At the r²SCAN+rVV10 level, Ti0.91Al0.09O1.96 glass (remark: a learned potential made the glass; this method failed its lab check; its conductivities tend to be low) shows a Allen-Feldman thermal conductivity (600 K) of 1.52 W/(m K). According to r²SCAN+rVV10, Sn0.57In0.2Ga0.14Al0.09O1.785 glass (remark: a learned potential made the glass; this method failed its lab check; its conductivities tend to be low) has a Allen-Feldman thermal conductivity (100 K) of 0.423 W/(m K), a Allen-Feldman thermal conductivity (150 K) of 0.573 W/(m K), a Allen-Feldman thermal conductivity (200 K) of 0.679 W/(m K), a Allen-Feldman thermal conductivity (250 K) of 0.755 W/(m K), a Allen-Feldman thermal conductivity (400 K) of 0.874 W/(m K) and a Allen-Feldman thermal conductivity (500 K) of 0.911 W/(m K). According to r²SCAN+rVV10, amorphous As22Ga20Se36S22 (remark: a learned potential made the glass; this method failed its lab check; its conductivities tend to be low) has a Allen-Feldman thermal conductivity (100 K) of 0.165 W/(m K), a Allen-Feldman thermal conductivity (150 K) of 0.178 W/(m K), a Allen-Feldman thermal conductivity (200 K) of 0.184 W/(m K), a Allen-Feldman thermal conductivity (250 K) of 0.187 W/(m K), a Allen-Feldman thermal conductivity (400 K) of 0.191 W/(m K) and a Allen-Feldman thermal conductivity (500 K) of 0.191 W/(m K). At the r²SCAN+rVV10 level, B–C glass (50 at.% B and 50 at.% C, 2.099 g/cc) (remark: a learned potential made the glass; this method failed its lab check; its conductivities tend to be low) shows a Allen-Feldman thermal conductivity (600 K) of 2.31 W/(m K).